Formula, Symmetry, Functional, Result
NbAu2, P6/mmm, DFT-r2SCAN, ε2 at 3 eV excluding the intraband (Drude) term 13; ε2 at 5 eV excluding the intraband (Drude) term 13
K2NiF4-type Rb2MgF4, -, DFT-r2SCAN, rms atomic displacement of rubidium per Cartesian direction at 298 K 0.111 Å; rms atomic displacement of magnesium per Cartesian direction at 298 K 0.088 Å; rms atomic displacement of fluorine per Cartesian direction at 298 K 0.111 Å